First-principles data

[DFT (r2SCAN)] Ba4In3 in R-3: modulus of rigidity = 9.1 GPa, modulus of elasticity in tension = 24.0 GPa, lateral contraction ratio ν = 0.32, calculated density = 5.24 g/cm^3, bulk modulus B = 21.9 GPa, universal anisotropy = 1.8
[DFT (r2SCAN)] Sn5C4Si3 in P3m1: calculated density = 5.637 g/cm^3, average distance from each atom to its closest neighbor = 2.183 Å, a = 3.268 Å, lattice constant c = 23.12 Å, average distance from the C site to its 4 nearest neighbors = 1.992 Å
[DFT (r2SCAN)] NiTeSe2 in R-3m: ⟨V_Bader⟩(Ni) = 10.8 Å^3, ⟨V_Bader⟩(Te) = 32.1 Å^3, ⟨V_Bader⟩(Se) = 23.8 Å^3
[TASK] Sr6Y2Al4O15 in C2: calculated E_g,dir^TASK − E_g,fund^TASK = 0.06 eV
[DFT (r2SCAN)] Ba2CoZnO2S2 in P3m1: hole effective mass m_h* harmonically averaged over directions = 2.800 m₀, highest spin moment of any atom = 2.506 μB
[r2SCAN+DMFT at 600 K with a fixed double counting] Hf8CrB18 in R-3m, double counting: fixed, bands: r2scan, kelvin: 600: magnetic-ion character at the poorer band edge in DMFT, set to 0 if gapless or if a wide band determines the gap = 0.00 %
[DFT (r2SCAN)] RhIrPt2 in Pmm2: electronic DOS at the Fermi energy = 1.27 per eV per atom
[DFT-PBE] delta-YH2: a = 5.206 Å [measured: a = 5.205 Å (CaF2 type)]
[r2SCAN + SOC] C10H28N32O8 in P-1: VB spin splitting = 0.00 meV, valence-band spin-splitting coefficient α = 0.00 eV Å, conduction-band spin splitting Δ_c = 0.00 meV, CB spin-splitting coefficient α = 0.00 eV Å
[r2SCAN+rVV10] TlCmTe2 in R-3m: calculated band gap E_g = 0.93 eV
[r2SCAN + SOC] Bi2ScAlO6 in P21/c, holes: Seebeck coefficient at 900 K and a carrier concentration of 1e+18 cm⁻³ = 748 μV K⁻¹, Seebeck coefficient at 900 K and a carrier concentration of 1e+19 cm⁻³ = 550 μV K⁻¹, Seebeck coefficient at 900 K and a carrier concentration of 1e+20 cm⁻³ = 352 μV K⁻¹, Seebeck coefficient at 900 K and a carrier concentration of 1e+21 cm⁻³ = 166 μV K⁻¹
[DFT (r2SCAN)] LiPbNpO5 in C2/c: formation energy per atom = -2.26 eV per atom